Calculated properties

* orthorhombic Pd3TaTi4 [Pmmm, No. 47]: r2SCAN average Ti Bader charge 1.21 e, average Ta Bader charge -0.74 e, average Pd Bader charge -1.36 e
* SrLaMg2 [P4/mmm]: r2SCAN ħω_p 2.86 eV, rms Fermi velocity ⟨v_F²⟩^(1/2) 3.74 ×10⁵ m/s, electrical resistivity times electron MFP 23.8 ×10⁻¹⁶ Ω m², lowest Drude plasma frequency 1.96 eV, largest intraband plasma frequency 3.22 eV, resistivity × MFP along the best axis 19.0 ×10⁻¹⁶ Ω m²
* rhombohedral B3IrRh3 [R-3, No. 148]: r2SCAN ħω_p 3.55 eV, rms Fermi velocity ⟨v_F²⟩^(1/2) 3.49 ×10⁵ m/s, electrical resistivity times electron MFP 14.3 ×10⁻¹⁶ Ω m², lowest Drude plasma frequency 3.15 eV, largest intraband plasma frequency 3.73 eV, resistivity × MFP along the best axis 13.2 ×10⁻¹⁶ Ω m²
* hexagonal BaGeHg [P63/mmc, No. 194]: HSE06 computed E_gap 0.0 eV
* orthorhombic ordered BaSe0.25Te0.75 [Pmmm, No. 47], S_Te center (site 2 of 2), 1 in 12: r2SCANh computed largest eigenvalue gap in the neighborhood of the Fermi level 2.490 eV, computed ε(lowest unoccupied) − ε(highest occupied) 2.490 eV
* monoclinic AsBiLu2O8 [C2, No. 5]: r2SCAN V/N 12 A^3/atom
* Ba3ScRhO6 [R-3c]: r2SCAN mean Bader atomic volume of barium 22.5 Å³, mean Bader atomic volume of scandium 9.1 Å³, mean Bader atomic volume of rhodium 11.8 Å³, mean Bader atomic volume of oxygen 13.5 Å³
* NiGa2Te4 [P1]: r2SCAN+rVV10 number of electrons in occupied 3d states per Ni atom 8.7, normalized first moment of the occupied Ni 3d projected density of states about EF -2.58 eV, number of electrons in occupied 4s states per Ga atom 1.2, normalized first moment of the occupied Ga 4s projected density of states about EF -7.25 eV, number of electrons in occupied 4p states per Ga atom 1.9, number of electrons in occupied 5s states per Te atom 1.7
* trigonal AgF6Zn [P-31c, No. 163]: r2SCAN K/G 1.68, speed of sound (longitudinal) 4.02 km/s, transverse sound velocity 2.32 km/s, Debye sound velocity vD 2.57 km/s, Debye temperature θD 330 K, minimum lattice thermal conductivity κ_min 0.90 W/(m K)
* monoclinic MoNpO6Rb [C2/m, No. 12]: r2SCAN density of states at the Fermi level with spin-orbit coupling 0.15 per eV per atom
* β-O2Se: evGW@r2SCAN computed smallest direct gap 6.657 eV
* orthorhombic AlIr4Ti3 [Pmma, No. 51]: r2SCAN electronic DOS at the Fermi energy 0.73 per eV per atom
* MgGa2O4 [P21/c]: r2SCANh electronic dielectric constant 3.11, lowest optical phonon frequency ω_opt(Γ) 53 1/cm, highest optical phonon frequency for q → 0 including the nonanalytic term 786 1/cm
* orthorhombic BiGd4O4Sb [Pmmn, No. 59], 2 + 2 superlattice: HSE06 electronic density of states near the Fermi level (within about 0.4 eV) 0.109 states/eV per atom, spin polarization near EF -1.21 %, max. atomic spin moment ms 6.930 Bohr magnetons
* triclinic C13H17ClN4O [P-1, No. 2]: r2SCAN+rVV10 hull distance 174 meV/atom, cohesive energy of the solid 4.71 eV/atom, crystallographic density Dx 1.35 g/cm³
* Mg4ZrN4 [P-1], C on N's site, site 2i at 0.5 0.8 0.9: r2SCAN with HSE06 band edges unpaired-electron count n_unp at a net charge of +1 2, unpaired-electron count n_unp at a net charge of 0 1, unpaired-electron count n_unp at a net charge of -1 0.00
* tetragonal BiO8P2Y [I-4m2, No. 119]: r2SCAN lattice vibrational free energy at 50 K 85 meV/atom, lattice vibrational free energy at 100 K 84 meV/atom, lattice vibrational free energy at 200 K 75 meV/atom, lattice vibrational free energy at 298 K 60 meV/atom, lattice vibrational free energy at 600 K -18 meV/atom, lattice vibrational free energy at 1000 K -175 meV/atom
* orthorhombic ordered BaSn0.5Ge0.5 [Amm2, No. 38], +1.5% biaxial strain in the (001) plane: r2SCAN V/N 37 A^3/atom
* orthorhombic Al4As2O9 [Pbam, No. 55]: r2SCAN effective mass of holes in the b direction 2.2 m₀, hole mass along the a-axis 6.7 m₀, c-axis hole effective mass 9.2 m₀
* cubic O3Y2, (Si_Y–Si_Y) defect complex: HSE06 (remark: the host may rearrange around Si_Y–Si_Y(0)) total magnetic moment in charge state 0 0 Bohr magnetons
* Sc5Bi [Cmmm]: r2SCAN net magnetization 0.6 Bohr magnetons per atom
* Y6GaAl2 [Immm], (011) surface, ending in Ga over YAl and, on the other side, ending in YAl over 2 Y: r2SCAN mean specific surface energy 1.10 J m⁻², average tensile surface stress (τ11 + τ22)/2 0.9 N/m
* trigonal F6NaPdRb [P312, No. 149]: r2SCAN V/N 18 A^3/atom
* ZnPdF6 [R-3], interstitial F: r2SCAN with HSE06 band edges unpaired-electron count n_unp at a net charge of 0 1, unpaired-electron count n_unp at a net charge of -1 0.00
* rhombohedral ordered Sr0.5Ca0.5O [R-3m, No. 166], no spin: r2SCAN+rVV10 ΔHf -3.1 eV/atom
* (10-14)-oriented O3-type CrKO2 surface, O-terminated, with KCr beneath: r2SCAN+U filled surface-state level above Ev 0.15 eV, mean tensile surface stress (τ11 + τ22)/2 1.6 N/m
* triclinic AgCl4Pd [P-1, No. 2]: r2SCAN+rVV10 hole density-of-states effective mass 5.1 m₀, effective density of states in the valence band at 300 K 2.9e+20 per cm³, energy separation to the next valence band of the same spin 0.04 eV
* WTeSe [C2/m], at 300 K: r2SCAN+rVV10 frequency at 50% cumulative lattice thermal conductivity 47 1/cm, frequency at 90% cumulative lattice thermal conductivity 101 1/cm
* V4GaC2As [P-6m2]: HSE06 computed E_gap 0.0 eV
* tetragonal Ge3Pt4Sr2Zn [P-4m2, No. 115]: r2SCAN number of electrons in occupied 4p states per Ge atom 3.1, normalized first moment of the occupied Ge 4p projected density of states about EF -3.68 eV
* monoclinic BaGd2O10Si3 [P21/m, No. 11]: r2SCAN (remark: without LO-TO splitting) highest phonon wavenumber at q = 0 (without LO–TO splitting) 1052 1/cm
* MnP4O11 [P21/c]: r2SCAN+U and HSE06 electronic dielectric constant 2.37, lattice contribution to the static dielectric constant 2.73, optical index n 1.54, birefringence Δn 0.029, normal-incidence reflectance below the band gap 0.045, electronic polarizability 16.4 Å³ per formula unit